Computed values

Compound; Symmetry; Functional; Valence spin splitting [meV]; Valence spin splitting coefficient α [eV Å]; Conduction spin splitting [meV]; Conduction spin splitting coefficient α [eV Å]
RbAlH₂; Pnma, No. 62; r2SCAN + SOC; 0.00; 0.00; 0.00; 0.00
CsLaTiS₄; P2₁/m, No. 11; r2SCAN + SOC; 0.00; 0.00; 0.00; 0.00